DFT results

formula  symmetry  system  theory  remark  result  experiment
GaZn2LaGe  P4/nmm, #129  -  r2SCAN  -  lightness (L*) 79; redness (a*) 0.00; b* value 0.00; CIELAB chroma C* 0.00  -
CrSc6Te2  P-62m, #189  Se_Te center, 1/6 substitution  PET-OMAD-S (machine-learned potential)  -  substitution energy -0.48 eV  -
Ga  R-3m  -2.25% biaxial strain in the (0001) plane  LDA  -  computed band-gap energy 0.00 eV  unstrained Ga (phase not stated): band gap = 0 eV (a metal, no gap)
R-3m SrCN2(01-12) on a Pnnm FeP2(010) substrate  -  -  r2SCAN+rVV10 with HSE06 band edges  -  E_v(SrCN2) - E_v(FeP2) -0.806 eV; E_c(SrCN2) - E_c(FeP2) 1.99 eV  -
VFeNaSe3  P21/m, #11  -  r2SCAN  -  distance between the nearest iron and selenium atoms 2.37 angstrom; distance between the nearest vanadium and selenium atoms 2.57 angstrom; distance between the nearest sodium and selenium atoms 2.94 angstrom  -
LuKO2  R3m, #160  -  PET-OMat-S (machine-learned potential)  -  minimum optical phonon frequency ω_min at the Γ point (imaginary modes negative) 80.95 cm-1; κ_l,avg (300 K) 9.292 W/(m·K); phonon thermal conductivity κ_ph in the plane normal to c at 300 K 11.70 W/(m·K); lattice thermal conductivity in the c direction at 300 K 4.474 W/(m·K); mean phonon thermal conductivity κ_ph at 300 K, excluding phonon-isotope scattering 9.339 W/(m·K)  -
Ga2WTa2  P4/mbm, #127  -  r2SCAN  -  ρλ product along the least favorable axis 36.8 ×10⁻¹⁶ Ω m²  -
Co2RuTa4Se12  C2/m  -  r2SCAN+rVV10  -  barycentre of the filled part of the Se 4p band referenced to the Fermi energy -3.49 eV  -
Ba2Mn2OSe2F2  I4/mmm  (101) surface, ending in half a plane of Se over Mn, from the bulk band edges  r2SCAN  -  surface ionization energy 4.72 eV  -
MoSeS  P-3m1, #164  -  r2SCAN+rVV10  -  r2SCAN phonon thermal conductivity in the a direction at 300 K from Boltzmann transport theory 65.37 W/(m·K); b-axis lattice thermal conductivity at 300 K from the Boltzmann transport equation with r2SCAN 65.37 W/(m·K); c-axis lattice thermal conductivity at 300 K from the Boltzmann transport equation with r2SCAN 1.69 W/(m·K); phonon mean free path at which the normalized cumulative κ_L reaches 0.5 (BTE with r2SCAN, T = 300 K) 131.7 nm; mean κ_lat at 300 K with no phonon–isotope scattering (r2SCAN phonon BTE) 49.69 W/(m·K); τ_4ph⁻¹/τ_tot⁻¹ for heat-carrying modes (r2SCAN-BTE, T = 300 K) 2.0 %  -
TiN(001) film on In0.5Ga0.5As(001) substrate, P on the As site at the interface  -  1.44×10¹⁴ cm⁻²  HSE06  the Fermi level reaches a band edge; an idealized interface; the same calculation in r2SCAN failed its lab check on Si and Ge  electron barrier height -0.25 eV; Φ_Bp 0.88 eV  -
GaAgNi2  I4/mmm, #139  -  HSE03+SOC  -  computed band-gap energy 0.00 eV  -
ordered SnSe0.5Te0.5  -  sheet  vdW-DF3-opt2  -  computed band-gap energy 0.69 eV  -
FeNb5  P4/mmm, #123  (001) plane strained biaxially by +1.6%  MACE-MPA-0 (machine-learned potential)  -  volume per atom 17.3 Å³ per atom  -
Ta3AgO8  P21/c, #14  -  r2SCAN  -  Ag 4d electron count per atom (filled states) 9.9; silver 4d band centre (filled states only, valence band top at zero) -1.17 eV; Ta 5d electron count per atom (filled states) 2.3; tantalum 5d band centre (filled states only, valence band top at zero) -4.91 eV; O 2p electron count per atom (filled states) 4.9; oxygen 2p band centre (filled states only, valence band top at zero) -3.69 eV  -
FeCuAtO6  P42nm, #102  57Fe Mössbauer spectrum  r2SCAN  -  Fe Mössbauer isomer shift with respect to α-iron 0.39 mm/s; iron quadrupole splitting Δ -0.45 mm/s; V_zz(Fe) -2.69 ×10²¹ V/m²; (V_xx − V_yy)/V_zz at the Fe site 0.09; spin moment projected onto the Fe atomic sphere 3.64 Bohr magnetons  -